AMSET without the carriers' screening of phonons (r2SCAN's bands fitted to HSE06's, with spin-orbit coupling) gives Ca7Si2Bi2 in R-3m (temperature: 900, bands: hse06, carriers: holes, doping: 19) a fraction of hole scattering due to polar phonons in the pure crystal at 900 K of 86 %, a 1/τ_POP (holes, pure crystal, 900 K) of 360.5 per ps and an AMSET electrical conductivity at 900 K for a hole concentration of 10¹⁹ cm⁻³ of 3 S/cm.